First-principles data

[r2SCAN meta-GGA] BaSnSb2O8 in P-3m1: unit cell volume (Z = 1) = 213.1 Å³
[r2SCAN meta-GGA] AgZr3C2 in P63/mmc: unit cell volume (Z = 2) = 192.5 Å³
[DFT-LDA] In2AlSb3 in P3m1: unit cell volume = 191.3 Å³, number of atoms in the cell = 6
[r²SCAN+rVV10] AgCuHgGeS4 in I-4: unit cell volume (16 atoms) = 337.8 Å³, volume per atom = 21.11 Å³
[r2SCAN meta-GGA] Mg2Zn3CdSe4Te2 in Cm: unit cell volume (Z = 2) = 648.1 Å³, volume per atom = 27.00 Å³
[rev-vdW-DF2] chalcopyrite CdSnAs2 in I-42d: unit cell volume = 460.3 Å³, number of formula units Z = 4
[PET-MAD-S 1.6 (machine-learned potential)] ordered Ta0.5Nb0.5As in Pc: unit cell volume = 139.9 Å³, number of atoms in the cell = 8
[GGA-PBEsol] AuSnCo6In4 in P3m1: unit cell volume (12 atoms) = 189.4 Å³
[r2SCAN meta-GGA] NaZn2InSe4 in I-42m: unit cell volume = 419.7 Å³, number of formula units Z = 2, volume per atom = 26.23 Å³
[GGA-PBEsol] AuAgCu2 in I4/mmm: unit cell volume = 112.9 Å³, number of formula units Z = 2
[PET-OMat-S+D3(BJ) (machine-learned potential)] ordered Sb2Se1.5S1.5 in P2/m: unit cell volume = 252.4 Å³, number of atoms in the cell = 10
[r2SCAN meta-GGA] In2Se in P-3m1: unit cell volume = 82.87 Å³, number of atoms in the cell = 3
[r2SCAN meta-GGA] Zr2Pd2CuAu3 in P21/m: unit cell volume = 270.2 Å³, number of formula units Z = 2
[r²SCAN+rVV10] PbSnF8 in I-4m2: unit cell volume = 244.4 Å³, number of formula units Z = 2, volume per atom = 12.22 Å³
[r2SCAN meta-GGA] Mo3As7 in Im-3m: unit cell volume = 700.0 Å³, number of atoms in the cell = 40, volume per atom = 17.50 Å³
[GGA-PBEsol] NaCl-type LaP: unit cell volume (Z = 4) = 213.4 Å³, volume per atom = 26.68 Å³